Calculated properties

compound	space group	functional	result
Ag3Ti3S8	R-3m	DFT (r2SCAN)	cell volume (hexagonal axes) 843.4 Å³; number of formula units Z 3
C15 ZrV2	Fd-3m	DFT-PBEsol	volume of the unit cell (24 atoms) 381.9 Å³
orthorhombic ScVGe4 (scandium vanadium germanide)	#22	SevenNet-0 (machine-learned potential)	unit cell volume (24 atoms) 396.7 Å³
tetragonal AlInN2 (aluminum indium nitride)	#129	PET-OMAD-S (machine-learned potential)	cell volume 85.09 Å³; number of formula units Z 2
hexagonal elemental thallium (Tl)	#194	DFT (r2SCAN)	cell volume V 60.18 Å³; number of atoms in the cell 2
chalcopyrite cadmium germanium diarsenide	-	rev-vdW-DF2	unit cell volume (16 atoms) 413.8 Å³
rhombohedral Ti3VCN3	#160	PET-OMAD-S (machine-learned potential)	cell volume V (hexagonal axes) 220.4 Å³; number of atoms in the cell 24
Tl-1201 (Sr2CuTlO5)	-	MACE-MPA-0 (machine-learned potential)	unit cell volume 127.0 Å³; number of formula units Z 1